Calculated properties

r²SCAN run on Zr3Ir7Si4 (C2/m) finished: average Bader charge of Zr = 1.83 e, average Bader charge of Ir = -1.37 e, average Bader charge of Si = 1.03 e
r²SCAN run on Ca2Ag5Ga5 (Pmmm) finished: average Bader charge of Ca = 1.42 e, average Bader charge of Ag = -0.46 e, average Bader charge of Ga = -0.11 e
r²SCAN run on Na3Mg2H7 (I4/mmm) finished: average Bader charge of Na = 0.87 e, average Bader charge of Mg = 1.66 e, average Bader charge of H = -0.84 e
r²SCAN run on PtTlH4 (C2/c) finished: average Bader charge of Pt = 0.10 e, average Bader charge of Tl = 0.62 e, average Bader charge of H = -0.18 e